First-principles data

| Compound | Theory | Remark | Result |
|---|---|---|---|
| InAlSb (68.75% In)/InGaSb (68.75% In), pseudomorphic on In₀.₈₇₅Ga₀.₁₂₅Sb(001) | HSE06 with spin–orbit coupling | a layer has next to no gap | barrier height for electrons going from In₀.₆₈₇₅Al₀.₃₁₂₅Sb to In₀.₆₈₇₅Ga₀.₃₁₂₅Sb -0.425 eV; barrier height for holes going from In₀.₆₈₇₅Al₀.₃₁₂₅Sb to In₀.₆₈₇₅Ga₀.₃₁₂₅Sb -0.146 eV; calculated band gap Eg of In₀.₆₈₇₅Al₀.₃₁₂₅Sb 0.539 eV; calculated band gap Eg of In₀.₆₈₇₅Ga₀.₃₁₂₅Sb -0.032 eV |
| Cd0.125Mg0.875S/ZnSe on ZnSe(001) | HSE06 with spin–orbit coupling | - | barrier height for electrons going from Cd₀.₁₂₅Mg₀.₈₇₅S to ZnSe -0.319 eV; barrier height for holes going from Cd₀.₁₂₅Mg₀.₈₇₅S to ZnSe -1.407 eV; calculated band gap Eg of Cd₀.₁₂₅Mg₀.₈₇₅S 4.050 eV; calculated band gap Eg of ZnSe 2.323 eV |
| Al0.625Ga0.375As0.4375Sb0.5625/In0.5625Ga0.4375As on InP(001) | HSE06 with spin–orbit coupling | - | barrier height for electrons going from Al₀.₆₂₅Ga₀.₃₇₅As₀.₄₃₇₅Sb₀.₅₆₂₅ to In₀.₅₆₂₅Ga₀.₄₃₇₅As -1.083 eV; barrier height for holes going from Al₀.₆₂₅Ga₀.₃₇₅As₀.₄₃₇₅Sb₀.₅₆₂₅ to In₀.₅₆₂₅Ga₀.₄₃₇₅As 0.197 eV; calculated band gap Eg of Al₀.₆₂₅Ga₀.₃₇₅As₀.₄₃₇₅Sb₀.₅₆₂₅ 1.487 eV; calculated band gap Eg of In₀.₅₆₂₅Ga₀.₄₃₇₅As 0.601 eV |
| GaAs/SiGe (87.5% Ge), pseudomorphic on GaAs(110) | HSE06 with spin–orbit coupling | this method failed a lab check: barrier for electrons | barrier height for electrons going from GaAs to Si₀.₁₂₅Ge₀.₈₇₅ -0.038 eV |
| Al₀.₈₁₂₅Ga₀.₁₈₇₅As₀.₉₃₇₅P₀.₀₆₂₅/AlAs, pseudomorphic on GaAs(001) | HSE06 with spin–orbit coupling | - | barrier height for electrons going from Al₀.₈₁₂₅Ga₀.₁₈₇₅As₀.₉₃₇₅P₀.₀₆₂₅ to AlAs -0.093 eV; barrier height for holes going from Al₀.₈₁₂₅Ga₀.₁₈₇₅As₀.₉₃₇₅P₀.₀₆₂₅ to AlAs 0.080 eV; calculated band gap Eg of Al₀.₈₁₂₅Ga₀.₁₈₇₅As₀.₉₃₇₅P₀.₀₆₂₅ 1.984 eV; calculated band gap Eg of AlAs 1.971 eV |
| MgSTe (43.75% Te)/Zn₀.₁₂₅Cd₀.₈₇₅S₀.₄₃₇₅Te₀.₅₆₂₅, pseudomorphic on ZnTe(001) | HSE06 with spin–orbit coupling | - | barrier height for electrons going from MgS₀.₅₆₂₅Te₀.₄₃₇₅ to Zn₀.₁₂₅Cd₀.₈₇₅S₀.₄₃₇₅Te₀.₅₆₂₅ -1.115 eV; barrier height for holes going from MgS₀.₅₆₂₅Te₀.₄₃₇₅ to Zn₀.₁₂₅Cd₀.₈₇₅S₀.₄₃₇₅Te₀.₅₆₂₅ -0.537 eV; calculated band gap Eg of MgS₀.₅₆₂₅Te₀.₄₃₇₅ 2.927 eV; calculated band gap Eg of Zn₀.₁₂₅Cd₀.₈₇₅S₀.₄₃₇₅Te₀.₅₆₂₅ 1.275 eV |
| In₀.₆₈₇₅Ga₀.₃₁₂₅As₀.₁₂₅P₀.₈₇₅/GaAs, pseudomorphic on GaAs(001) | HSE06 with spin–orbit coupling | - | barrier height for electrons going from In₀.₆₈₇₅Ga₀.₃₁₂₅As₀.₁₂₅P₀.₈₇₅ to GaAs 0.072 eV; barrier height for holes going from In₀.₆₈₇₅Ga₀.₃₁₂₅As₀.₁₂₅P₀.₈₇₅ to GaAs -0.274 eV; calculated band gap Eg of In₀.₆₈₇₅Ga₀.₃₁₂₅As₀.₁₂₅P₀.₈₇₅ 1.506 eV; calculated band gap Eg of GaAs 1.304 eV |
| PbHf₀.₂₅Ti₀.₇₅O₃/Ba₀.₅Pb₀.₅SnO₃, pseudomorphic on KTaO₃(001) | a dielectric-dependent hybrid with spin–orbit coupling | this method failed a lab check: barrier for electrons | barrier height for electrons going from PbHf₀.₂₅Ti₀.₇₅O₃ to Ba₀.₅Pb₀.₅SnO₃ -0.059 eV |
| InAlAs (50% In)/InAlAs (68.75% In), pseudomorphic on InAs(110) | HSE06 with spin–orbit coupling | - | barrier height for electrons going from In₀.₅Al₀.₅As to In₀.₆₈₇₅Al₀.₃₁₂₅As -0.133 eV; barrier height for holes going from In₀.₅Al₀.₅As to In₀.₆₈₇₅Al₀.₃₁₂₅As -0.0364 eV; calculated band gap Eg of In₀.₅Al₀.₅As 0.816 eV; calculated band gap Eg of In₀.₆₈₇₅Al₀.₃₁₂₅As 0.647 eV |
| In0.375Ga0.625As0.375Sb0.625/Al0.4375Ga0.5625As0.125Sb0.875 on InAs(001) | HSE06 with spin–orbit coupling | - | barrier height for electrons going from In₀.₃₇₅Ga₀.₆₂₅As₀.₃₇₅Sb₀.₆₂₅ to Al₀.₄₃₇₅Ga₀.₅₆₂₅As₀.₁₂₅Sb₀.₈₇₅ 0.720 eV; barrier height for holes going from In₀.₃₇₅Ga₀.₆₂₅As₀.₃₇₅Sb₀.₆₂₅ to Al₀.₄₃₇₅Ga₀.₅₆₂₅As₀.₁₂₅Sb₀.₈₇₅ 0.084 eV; calculated band gap Eg of In₀.₃₇₅Ga₀.₆₂₅As₀.₃₇₅Sb₀.₆₂₅ 0.310 eV; calculated band gap Eg of Al₀.₄₃₇₅Ga₀.₅₆₂₅As₀.₁₂₅Sb₀.₈₇₅ 1.114 eV |
| β-Al1.5In0.5O3/β-AlIn0.25Ga0.75O3 on β-Al0.5Ga1.5O3(−201) | a dielectric-dependent hybrid with spin–orbit coupling | - | barrier height for electrons going from β-Al₁.₅In₀.₅O₃ to β-AlIn₀.₂₅Ga₀.₇₅O₃ -0.348 eV; calculated band gap Eg of β-Al₁.₅In₀.₅O₃ 6.102 eV; calculated band gap Eg of β-AlIn₀.₂₅Ga₀.₇₅O₃ 5.802 eV |
| ZnO/MgZnO (6.25% Mg), pseudomorphic on ZnO(0001) | HSE06 with spin–orbit coupling | - | barrier height for electrons going from ZnO to Mg₀.₀₆₂₅Zn₀.₉₃₇₅O 0.0955 eV; calculated band gap Eg of ZnO 2.47 eV; calculated band gap Eg of Mg₀.₀₆₂₅Zn₀.₉₃₇₅O 2.61 eV |
| In₀.₆₈₇₅Ga₀.₃₁₂₅As₀.₇₅P₀.₂₅/In₀.₃₇₅Al₀.₆₂₅As₀.₇₅P₀.₂₅, pseudomorphic on InP(001) | HSE06 with spin–orbit coupling | - | barrier height for electrons going from In₀.₆₈₇₅Ga₀.₃₁₂₅As₀.₇₅P₀.₂₅ to In₀.₃₇₅Al₀.₆₂₅As₀.₇₅P₀.₂₅ 0.790 eV; barrier height for holes going from In₀.₆₈₇₅Ga₀.₃₁₂₅As₀.₇₅P₀.₂₅ to In₀.₃₇₅Al₀.₆₂₅As₀.₇₅P₀.₂₅ 0.238 eV; calculated band gap Eg of In₀.₆₈₇₅Ga₀.₃₁₂₅As₀.₇₅P₀.₂₅ 0.723 eV; calculated band gap Eg of In₀.₃₇₅Al₀.₆₂₅As₀.₇₅P₀.₂₅ 1.75 eV |
| KTa0.5Nb0.5O3/Na0.5Ag0.5Nb0.5Sb0.5O3 on KTa0.5Nb0.5O3(001) | a dielectric-dependent hybrid with spin–orbit coupling | this method failed a lab check: barrier for electrons | barrier height for electrons going from KTa₀.₅Nb₀.₅O₃ to Na₀.₅Ag₀.₅Nb₀.₅Sb₀.₅O₃ 0.399 eV |
| Al0.125Ga0.875N/AlN on GaN(0001) | HSE06 with spin–orbit coupling | - | barrier height for electrons going from Al₀.₁₂₅Ga₀.₈₇₅N to AlN 1.21 eV; calculated band gap Eg of Al₀.₁₂₅Ga₀.₈₇₅N 3.47 eV; calculated band gap Eg of AlN 5.08 eV |
| InAlP (31.25% In)/SiGe (87.5% Ge), pseudomorphic on Ge(110) | HSE06 with spin–orbit coupling | this method failed a lab check: barrier for electrons | barrier height for electrons going from In₀.₃₁₂₅Al₀.₆₈₇₅P to Si₀.₁₂₅Ge₀.₈₇₅ -0.055 eV |
| AlSb/In0.6875Al0.3125As on In0.6875Al0.3125As(001) | HSE06 with spin–orbit coupling | - | barrier height for electrons going from AlSb to In₀.₆₈₇₅Al₀.₃₁₂₅As -0.763 eV; barrier height for holes going from AlSb to In₀.₆₈₇₅Al₀.₃₁₂₅As 0.542 eV; calculated band gap Eg of AlSb 1.202 eV; calculated band gap Eg of In₀.₆₈₇₅Al₀.₃₁₂₅As 0.980 eV |
| MgSSe (37.5% Se)/GaAsSb (25% Sb), pseudomorphic on InP(110) | HSE06 with spin–orbit coupling | this method failed a lab check: barrier for electrons | barrier height for electrons going from MgS₀.₆₂₅Se₀.₃₇₅ to GaAs₀.₇₅Sb₀.₂₅ -0.783 eV |
| SiGe (65.625% Ge)/SiSn (6.25% Sn), pseudomorphic on Si₀.₉₃₇₅Sn₀.₀₆₂₅(110) | HSE06 with spin–orbit coupling | - | barrier height for electrons going from Si₀.₃₄₃₇₅Ge₀.₆₅₆₂₅ to Si₀.₉₃₇₅Sn₀.₀₆₂₅ -0.244 eV; barrier height for holes going from Si₀.₃₄₃₇₅Ge₀.₆₅₆₂₅ to Si₀.₉₃₇₅Sn₀.₀₆₂₅ 0.438 eV; calculated band gap Eg of Si₀.₃₄₃₇₅Ge₀.₆₅₆₂₅ 0.770 eV; calculated band gap Eg of Si₀.₉₃₇₅Sn₀.₀₆₂₅ 0.964 eV |
| Al0.5Ga0.5P/Al0.5625Ga0.4375As0.3125P0.6875 on GaP(001) | HSE06 with spin–orbit coupling | - | barrier height for electrons going from Al₀.₅Ga₀.₅P to Al₀.₅₆₂₅Ga₀.₄₃₇₅As₀.₃₁₂₅P₀.₆₈₇₅ -0.028 eV; barrier height for holes going from Al₀.₅Ga₀.₅P to Al₀.₅₆₂₅Ga₀.₄₃₇₅As₀.₃₁₂₅P₀.₆₈₇₅ -0.239 eV; calculated band gap Eg of Al₀.₅Ga₀.₅P 2.213 eV; calculated band gap Eg of Al₀.₅₆₂₅Ga₀.₄₃₇₅As₀.₃₁₂₅P₀.₆₈₇₅ 1.946 eV |
| MgS/ZnCdS (62.5% Zn), pseudomorphic on ZnSe(001) | HSE06 with spin–orbit coupling | - | barrier height for electrons going from MgS to Zn₀.₆₂₅Cd₀.₃₇₅S -0.848 eV; barrier height for holes going from MgS to Zn₀.₆₂₅Cd₀.₃₇₅S -1.057 eV; calculated band gap Eg of MgS 4.539 eV; calculated band gap Eg of Zn₀.₆₂₅Cd₀.₃₇₅S 2.634 eV |
| In₀.₁₂₅Al₀.₈₇₅As₀.₅P₀.₅/In₀.₂₅Al₀.₇₅As₀.₈₁₂₅P₀.₁₈₇₅, pseudomorphic on GaAs(110) | HSE06 with spin–orbit coupling | - | barrier height for electrons going from In₀.₁₂₅Al₀.₈₇₅As₀.₅P₀.₅ to In₀.₂₅Al₀.₇₅As₀.₈₁₂₅P₀.₁₈₇₅ 0.061 eV; barrier height for holes going from In₀.₁₂₅Al₀.₈₇₅As₀.₅P₀.₅ to In₀.₂₅Al₀.₇₅As₀.₈₁₂₅P₀.₁₈₇₅ -0.296 eV; calculated band gap Eg of In₀.₁₂₅Al₀.₈₇₅As₀.₅P₀.₅ 2.010 eV; calculated band gap Eg of In₀.₂₅Al₀.₇₅As₀.₈₁₂₅P₀.₁₈₇₅ 1.776 eV |
| InAlAs (50% In)/In₀.₆₈₇₅Al₀.₃₁₂₅As₀.₈₁₂₅Sb₀.₁₈₇₅, pseudomorphic on AlP₀.₄₃₇₅Sb₀.₅₆₂₅(001) | HSE06 with spin–orbit coupling | - | barrier height for electrons going from In₀.₅Al₀.₅As to In₀.₆₈₇₅Al₀.₃₁₂₅As₀.₈₁₂₅Sb₀.₁₈₇₅ -0.244 eV; barrier height for holes going from In₀.₅Al₀.₅As to In₀.₆₈₇₅Al₀.₃₁₂₅As₀.₈₁₂₅Sb₀.₁₈₇₅ -0.438 eV; calculated band gap Eg of In₀.₅Al₀.₅As 1.45 eV; calculated band gap Eg of In₀.₆₈₇₅Al₀.₃₁₂₅As₀.₈₁₂₅Sb₀.₁₈₇₅ 0.770 eV |
| AlAs0.6875Sb0.3125/In0.625Ga0.375As on InP(001) | HSE06 with spin–orbit coupling | - | barrier height for electrons going from AlAs₀.₆₈₇₅Sb₀.₃₁₂₅ to In₀.₆₂₅Ga₀.₃₇₅As -0.858 eV; barrier height for holes going from AlAs₀.₆₈₇₅Sb₀.₃₁₂₅ to In₀.₆₂₅Ga₀.₃₇₅As -0.129 eV; calculated band gap Eg of AlAs₀.₆₈₇₅Sb₀.₃₁₂₅ 1.523 eV; calculated band gap Eg of In₀.₆₂₅Ga₀.₃₇₅As 0.536 eV |
| In0.25Al0.75As0.6875P0.3125/AlAs on AlAs(001) | HSE06 with spin–orbit coupling | - | barrier height for electrons going from In₀.₂₅Al₀.₇₅As₀.₆₈₇₅P₀.₃₁₂₅ to AlAs -0.029 eV; barrier height for holes going from In₀.₂₅Al₀.₇₅As₀.₆₈₇₅P₀.₃₁₂₅ to AlAs 0.084 eV; calculated band gap Eg of In₀.₂₅Al₀.₇₅As₀.₆₈₇₅P₀.₃₁₂₅ 1.938 eV; calculated band gap Eg of AlAs 1.992 eV |
| Zn₀.₁₂₅Cd₀.₈₇₅S₀.₂₅Se₀.₇₅/GaSb, pseudomorphic on GaSb(110) | HSE06 with spin–orbit coupling | this method failed a lab check: barrier for electrons | barrier height for electrons going from Zn₀.₁₂₅Cd₀.₈₇₅S₀.₂₅Se₀.₇₅ to GaSb 0.675 eV |
| In0.125Al0.875As/AlAs0.5625P0.4375 on GaAs(001) | HSE06 with spin–orbit coupling | - | barrier height for electrons going from In₀.₁₂₅Al₀.₈₇₅As to AlAs₀.₅₆₂₅P₀.₄₃₇₅ -0.242 eV; barrier height for holes going from In₀.₁₂₅Al₀.₈₇₅As to AlAs₀.₅₆₂₅P₀.₄₃₇₅ 0.287 eV; calculated band gap Eg of In₀.₁₂₅Al₀.₈₇₅As 1.869 eV; calculated band gap Eg of AlAs₀.₅₆₂₅P₀.₄₃₇₅ 1.914 eV |
| InP/In₀.₆₂₅Al₀.₃₇₅As₀.₈₁₂₅P₀.₁₈₇₅, pseudomorphic on InP(001) | HSE06 with spin–orbit coupling | - | barrier height for electrons going from InP to In₀.₆₂₅Al₀.₃₇₅As₀.₈₁₂₅P₀.₁₈₇₅ 0.123 eV; barrier height for holes going from InP to In₀.₆₂₅Al₀.₃₇₅As₀.₈₁₂₅P₀.₁₈₇₅ -0.181 eV; calculated band gap Eg of InP 1.384 eV; calculated band gap Eg of In₀.₆₂₅Al₀.₃₇₅As₀.₈₁₂₅P₀.₁₈₇₅ 1.326 eV |
| β-In0.25Ga1.75O3/β-Al0.25Ga1.75O3 on β-Ga2O3(−201) | a dielectric-dependent hybrid with spin–orbit coupling | - | barrier height for electrons going from β-In₀.₂₅Ga₁.₇₅O₃ to β-Al₀.₂₅Ga₁.₇₅O₃ 0.208 eV; calculated band gap Eg of β-In₀.₂₅Ga₁.₇₅O₃ 4.87 eV; calculated band gap Eg of β-Al₀.₂₅Ga₁.₇₅O₃ 5.25 eV |
| Al₀.₅Ga₀.₅As₀.₆₂₅P₀.₃₇₅/In₀.₁₂₅Ga₀.₈₇₅As₀.₆₂₅P₀.₃₇₅, pseudomorphic on GaAs(110) | HSE06 with spin–orbit coupling | - | barrier height for electrons going from Al₀.₅Ga₀.₅As₀.₆₂₅P₀.₃₇₅ to In₀.₁₂₅Ga₀.₈₇₅As₀.₆₂₅P₀.₃₇₅ -0.208 eV; barrier height for holes going from Al₀.₅Ga₀.₅As₀.₆₂₅P₀.₃₇₅ to In₀.₁₂₅Ga₀.₈₇₅As₀.₆₂₅P₀.₃₇₅ -0.281 eV; calculated band gap Eg of Al₀.₅Ga₀.₅As₀.₆₂₅P₀.₃₇₅ 1.970 eV; calculated band gap Eg of In₀.₁₂₅Ga₀.₈₇₅As₀.₆₂₅P₀.₃₇₅ 1.481 eV |
| SrSnO₃/BaTiO₃, pseudomorphic on La₀.₅Bi₀.₅ScO₃(001) | a dielectric-dependent hybrid with spin–orbit coupling | this method failed a lab check: barrier for electrons | barrier height for electrons going from SrSnO₃ to BaTiO₃ -0.211 eV |
| Cd0.9375Mg0.0625Se0.25Te0.75/MgTe on CdTe(001) | HSE06 with spin–orbit coupling | - | barrier height for electrons going from Cd₀.₉₃₇₅Mg₀.₀₆₂₅Se₀.₂₅Te₀.₇₅ to MgTe 1.207 eV; barrier height for holes going from Cd₀.₉₃₇₅Mg₀.₀₆₂₅Se₀.₂₅Te₀.₇₅ to MgTe 0.555 eV; calculated band gap Eg of Cd₀.₉₃₇₅Mg₀.₀₆₂₅Se₀.₂₅Te₀.₇₅ 1.173 eV; calculated band gap Eg of MgTe 2.935 eV |